At the r2SCAN+U level, Ba1 C2 Co1 O6 in P-1, #2 shows an energy above the convex hull of 26 meV/atom and a crystal density of 4.22 g/cm^3.

According to r2SCAN+rVV10, V2OS3 in Pm has a crystal density of 3.81 g/cm^3, an energy relative to the most stable decomposition products of 58 meV/atom, an E_coh per atom of 5.07 eV per atom and a density of states at the Fermi level of 0.16 per eV per atom.

According to r2SCAN with HSE06 band edges, Ho_Ta in M-type HoTaO4 (remark: further charges may be stable) has an emission linewidth at 300 K for electron capture by the -1 charge state of 0.63 eV.

According to MN12-SX, Al4 As1 P3 in P-4m2, #115 (+0.8% uniaxial strain along [100]) has a calculated lowest direct bandgap of 2.213 eV.

According to DFT-r2SCAN, the Ba-Ir-Zn compound BaIr2Zn in R-3m, #166 has a density of states at the Fermi level with spin-orbit coupling of 0.66 per eV per atom.

According to DFT-r2SCAN, BaCuRuF7 in Cc has an absolute value of the nuclear quadrupole coupling constant of copper of 107 MHz, a maximum copper nuclear quadrupole resonance (NQR) frequency of 60.8 MHz, a Ru-site V_zz of -19.9 ×10²¹ V/m², an asymmetry parameter η of the Ru EFG tensor of 0.08, an absolute value of the nuclear quadrupole coupling constant of ruthenium of 221 MHz and a maximum ruthenium nuclear quadrupole resonance (NQR) frequency of 66.4 MHz.

At the r2SCAN shifted to the HSE06 gap level, F4 K2 O1 Te1 in Cmcm, #63 shows a refractive index in the long-wavelength limit of 1.57, an electronic part of the relative permittivity (ε_el) of 2.46, an index of refraction at 589 nm of 1.58, a birefringence Δn at long wavelengths of 0.023, a refractive-index anisotropy at 589 nm of 0.023 and a V-number of 47.

According to DFT-r2SCAN, a (120)-oriented surface of mercury zinc oxide HgZn3O4 in Pmn21, #31 has a γ_surf of 0.9 J/m².

At the r2SCAN+U level, the sodium indium chromium oxide Na2InCrO4 in P2/m, #10 shows a maximum sphere-projected spin moment of 2.52 μB.

At the DFT-r2SCAN level, a (101)-oriented surface of calcium platinum phosphide Ca2Pt4P3 in I-4m2, #119 (Pt-terminated, with P, Pt, P, Pt and P beneath) shows a WF of 5.1 eV.

At the DFT-HSE06 level, C15H19NO4 in P-1, #2 shows a calculated minimum direct energy gap of 4.42 eV and a calculated band gap with SOC of 4.34 eV.

According to DFT-r2SCAN, the sodium thallium indium fluoride Na2TlInF6 in R3, #146 has an average atomic basin volume of sodium from Bader analysis of 8.4 Å³, an average atomic basin volume of thallium from Bader analysis of 29.2 Å³, an average atomic basin volume of indium from Bader analysis of 11.6 Å³ and an average atomic basin volume of fluorine from Bader analysis of 16.8 Å³.

At the r2SCAN+U level, the zirconium vanadium oxide ZrV2O6 in Cm, #8 shows a hole effective mass along a direction 16° from [101] of 15 m_e and a b-axis hole mass m_h,b of 18 m_e.

According to r2SCANh, the calcium tin oxide CaSnO3 in Cmcm, #63 has a calculated lowest direct bandgap of 4.186 eV.

At the DFT-r2SCAN level, the hafnium titanium indium carbide Hf2TiInC in P4/mmm, #123 shows a CIE 1976 lightness of 74, a CIELAB a* (+ red, − green) of -1, a b* coordinate in CIELAB colour space of -6 and a C* value in CIELAB color space of 6.

At the DFT-r2SCAN level, Ge1 Rh1 Te1 in P21/c, #14 shows an energy above the convex hull of 0.0 meV/atom, an E_coh per atom of 4.38 eV per atom, a crystal density of 8.34 g/cm^3 and a heat of formation with spin-orbit effects included of -0.511 eV per atom.

At the DFT-r2SCAN level, CrPdPt2 in P4/mmm shows a heat of formation of -0.3 eV per atom.

According to DFT-r2SCAN, the Fe-Co compound Fe5Co2 in P-1, #2 has a shortest Fe–Co distance of 2.44 Å.

According to rev-vdW-DF2, Y2B in R-3m (on the lattice of Y2C) has a lowest zone-centre optic mode frequency (negative when imaginary) of 111.8 cm⁻¹.

According to PET-MAD-S 1.6+D3(BJ) (machine-learned potential), S5 Te1 W2 Zr1 in Cm, #8 has an incompressibility of 40 GPa.

According to linear response in r2SCAN, the palladium copper silver hydride Pd4Cu2AgH3 in I4mm, #107 has an electron-phonon interaction constant λ of 0.64.

At the r2SCAN+rVV10 level, the strontium calcium phosphide Sr2CaP4 in Fdd2, #43 (remark: without LO-TO splitting) shows an ω_max(Γ) of 407 cm⁻¹.

According to r2SCAN+rVV10, Ba6 Cl3 P1 Se2 in C2/m, #12 has a shortest Ba–P distance of 3.13 Å, a shortest Ba–Se distance of 3.22 Å and a shortest Ba–Cl distance of 3.24 Å.

According to DFT-r2SCAN, the calcium magnesium indium nitride Ca2Mg2In2N in I41/amd, #141 has a Ca-site V_zz of -7.75 ×10²¹ V/m², an asymmetry parameter η of the Ca EFG tensor of 0.08, an absolute value of the nuclear quadrupole coupling constant of calcium of 7.64 MHz, a maximum calcium nuclear quadrupole resonance (NQR) frequency of 1.64 MHz, a Mg-site V_zz of -2.58 ×10²¹ V/m² and an asymmetry parameter η of the Mg EFG tensor of 0.14.

According to DFT-r2SCAN, the Co-Zn-Ga compound Co2ZnGa2 in P4/mbm, #127 has a ratio of absorption cross-section to particle volume for a small sphere suspended in water at wavelengths of 400 to 700 nm of 13 μm²/μm³ and a ratio of absorption cross-section to particle volume for a small sphere suspended in water at wavelengths of 700 to 1350 nm of 6.3 μm²/μm³.

According to DFT-r2SCAN, Br4 F2 Hf3 Mo4 N6 S8 Zr3 in R3, #146 has a modulus of rigidity of 19 GPa and a Young's modulus of elasticity of 48 GPa.

At the r2SCAN+rVV10 level, Ge1 Rh1 Te3 in R-3, #148 (at 300 K) shows a frequency ω at which the normalized cumulative κ_L reaches 50% of 32 cm⁻¹ and a frequency ω at which the normalized cumulative κ_L reaches 90% of 68 cm⁻¹.

At the DFT-HSE06 level, the bismuth indium oxide BiInO3 in R3c, #161 shows an electronic part of the relative permittivity (ε_el) of 5.03, a real part of the refractive index of 2.24, a refractive index anisotropy (Δn) of 0.068, a sub-gap reflectivity R of 0.147 and an electronic polarizability α_e of 9.92 Å³ per formula unit.

According to DFT-r2SCAN, the iron ruthenium phosphide FeRuP2 in P21/m, #11 has a crystal density of 7.31 g/cm^3.

According to r2SCAN with HSE06 band edges, v_Cd in cadmium beryllium sulfide Cd3BeS4 in P-43m, #215 (remark: further charges may be stable) has a ZPL energy for electron capture by the -1 charge state of 1.37 eV, a Franck–Condon shift for electron capture at charge -1 of 0.49 eV, an avg. phonon energy (e⁻ capture at q = -1) of 33 meV, a Huang–Rhys factor S (lower bound, electron capture, q = -1) of 14.7, a classical nonradiative multiphonon (NMP) barrier for electron capture in charge state -1 of 0.40 eV and a PL band maximum ħω_max for radiative capture of a CBM electron in charge state -1 of 0.88 eV.

According to G₀W₀@r2SCAN, the magnesium technetium nitride Mg3TcN4 in Pmn21, #31 has an inelastic lifetime τ of 2 eV electrons in the G0W0 approximation of 1.2 fs, a G0W0 electron inelastic mean free path at 2 eV of 0.2 nm and a G0W0 electron inelastic mean free path at 5 eV of 0.5 nm.

At the r2SCAN+rVV10 level, Cd1 Cl1 F2 Tl1 in P4mm, #99 shows an electron effective mass for density of states calculations of 0.57 m_e, an effective conduction band density of states (300 K) of 1.1e+19 per cm³, a spacing of the two lowest CBs of 2.83 eV, a m_h* of 0.91 m_e, an effective hole mass for density of states calculations of 3.5 m_e and an effective density of states at the valence band edge at 300 K of 1.6e+20 per cm³.